DFT results

We ran HSE06 on K2BeS2 in Ibam and found that its magnetic moment is 0.00 μB per formula unit.